{"formula": "IrYB4", "sg": "Pbam", "xc": "r2SCAN", "shortest B–B bond length [Å]": 1.72, "NN Ir–B separation [Å]": 2.24, "NN Y–B separation [Å]": 2.63}
{"formula": "Pt3Cu12Au", "sg": "P4/mmm", "xc": "r2SCAN", "shortest Cu–Cu bond length [Å]": 2.60, "NN Pt–Cu separation [Å]": 2.60, "NN Cu–Au separation [Å]": 2.61}
{"formula": "Hf2GeAs", "sg": "P4/mmm", "xc": "r2SCAN", "NN Hf–As separation [Å]": 2.70, "NN Hf–Ge separation [Å]": 2.70}
{"formula": "PaAuCsS3", "sg": "Cmcm", "xc": "r²SCAN+rVV10", "NN Au–S separation [Å]": 2.42, "NN Pa–S separation [Å]": 2.75, "NN Cs–S separation [Å]": 3.50}
{"formula": "AlInCaF6", "sg": "P312", "xc": "r2SCAN", "NN Al–F separation [Å]": 1.82, "NN Ca–F separation [Å]": 2.25, "NN In–F separation [Å]": 2.78}
{"formula": "C10H6N2S3", "sg": "P21", "xc": "r²SCAN+rVV10", "NN C–H separation [Å]": 1.08, "NN C–N separation [Å]": 1.34, "shortest C–C bond length [Å]": 1.37, "NN C–S separation [Å]": 1.64}
{"formula": "MoV4Se9S", "sg": "R3m", "xc": "r²SCAN+rVV10", "NN Mo–S separation [Å]": 2.43, "NN V–Se separation [Å]": 2.48, "NN Mo–Se separation [Å]": 2.54}
{"formula": "Al4Ir2RhCa", "sg": "R-3m", "xc": "r2SCAN", "NN Rh–Al separation [Å]": 2.43, "NN Ir–Al separation [Å]": 2.51, "NN Ca–Al separation [Å]": 3.10}
{"formula": "AlAg2Sr2", "sg": "C2/m", "xc": "r2SCAN", "NN Ag–Al separation [Å]": 2.67, "NN Sr–Ag separation [Å]": 3.27}
{"formula": "Sn2CoLa2", "sg": "C2/m", "xc": "r2SCAN", "NN Co–Sn separation [Å]": 2.66, "NN La–Co separation [Å]": 3.22}
{"formula": "SrCaMnTiO6", "sg": "P21", "xc": "r²SCAN+U", "NN Mn–O separation [Å]": 1.87, "NN Ti–O separation [Å]": 1.92, "NN Ca–O separation [Å]": 2.41, "NN Sr–O separation [Å]": 2.50}
{"formula": "K2SiS3", "sg": "P-1", "xc": "r²SCAN+rVV10", "NN Si–S separation [Å]": 2.07, "NN K–S separation [Å]": 3.14}
{"formula": "RbHP2O6", "sg": "C2/c", "xc": "r2SCAN", "NN H–O separation [Å]": 1.20, "NN P–O separation [Å]": 1.47, "NN Rb–O separation [Å]": 2.92}
{"formula": "Ba2Ca6Rh", "sg": "Fm-3m", "xc": "r2SCAN", "NN Ca–Rh separation [Å]": 2.79, "NN Ba–Ca separation [Å]": 4.09}
{"formula": "InRh6La12", "sg": "Im-3", "xc": "r2SCAN", "NN La–Rh separation [Å]": 2.69, "NN La–In separation [Å]": 3.75}
{"formula": "Ca2AgO6As", "sg": "Cmc21", "xc": "r2SCAN", "NN As–O separation [Å]": 1.69, "NN Ag–O separation [Å]": 2.00, "NN Ca–O separation [Å]": 2.29}
{"formula": "Sn2Al2Ca2O9", "sg": "Pbcn", "xc": "r2SCAN", "NN Al–O separation [Å]": 1.74, "NN Sn–O separation [Å]": 2.02, "NN Ca–O separation [Å]": 2.30}
{"formula": "VHg3Te2F6", "sg": "C2/m", "xc": "r²SCAN+U", "NN V–F separation [Å]": 1.85, "NN Hg–Te separation [Å]": 2.66}
{"formula": "Sc4Sr", "sg": "I4/mmm", "xc": "r2SCAN", "shortest Sc–Sc bond length [Å]": 3.18, "shortest Sr–Sr bond length [Å]": 3.53}
{"formula": "GaPtScY", "sg": "Amm2", "xc": "r2SCAN", "NN Pt–Ga separation [Å]": 2.71, "NN Sc–Ga separation [Å]": 2.88, "NN Y–Pt separation [Å]": 2.91}
{"formula": "Co5Y8", "sg": "P21/c", "xc": "r2SCAN", "shortest Co–Co bond length [Å]": 2.25, "NN Y–Co separation [Å]": 2.71}
{"formula": "LaTeCl", "sg": "P4/nmm", "xc": "r²SCAN+rVV10", "NN La–Cl separation [Å]": 3.02, "NN La–Te separation [Å]": 3.29}
{"formula": "ZrNbGa", "sg": "I4/mmm", "xc": "r2SCAN", "shortest Nb–Nb bond length [Å]": 2.73, "NN Zr–Ga separation [Å]": 2.81}
{"formula": "Ga2Pd5Mg", "sg": "I4/mmm", "xc": "r2SCAN", "NN Mg–Pd separation [Å]": 2.71, "NN Pd–Ga separation [Å]": 2.71, "shortest Pd–Pd bond length [Å]": 2.71}
{"formula": "GaFe4Nb", "sg": "F-43m", "xc": "r2SCAN", "shortest Fe–Fe bond length [Å]": 2.39, "NN Fe–Ga separation [Å]": 2.82, "NN Nb–Fe separation [Å]": 2.82}
{"formula": "Ti5RbSe8", "sg": "C2/m", "xc": "r2SCAN", "NN Ti–Se separation [Å]": 2.51, "NN Rb–Se separation [Å]": 3.54}
{"formula": "GaNi6Si", "sg": "P4/mmm", "xc": "r2SCAN", "shortest Ni–Ni bond length [Å]": 2.44, "NN Ni–Si separation [Å]": 2.44, "NN Ni–Ga separation [Å]": 2.48}
{"formula": "CuPtRhSc", "sg": "F-43m", "xc": "r2SCAN", "NN Rh–Cu separation [Å]": 2.68, "NN Sc–Pt separation [Å]": 2.68}
{"formula": "RbTlCuCl5", "sg": "C2/c", "xc": "r²SCAN+U+rVV10", "NN Cu–Cl separation [Å]": 2.28, "NN Tl–Cl separation [Å]": 2.60, "NN Rb–Cl separation [Å]": 3.18}
{"formula": "Zn4Ag4Mg", "sg": "I4/mmm", "xc": "r2SCAN", "shortest Zn–Zn bond length [Å]": 2.69, "shortest Ag–Ag bond length [Å]": 2.79, "NN Mg–Ag separation [Å]": 2.82}
{"formula": "Pd6AuAl2", "sg": "C2/m", "xc": "r2SCAN", "NN Pd–Al separation [Å]": 2.66, "NN Pd–Au separation [Å]": 2.72}
{"formula": "Y5In2Bi", "sg": "I4/mcm", "xc": "r2SCAN", "shortest In–In bond length [Å]": 3.12, "NN Y–In separation [Å]": 3.16, "NN Y–Bi separation [Å]": 3.39}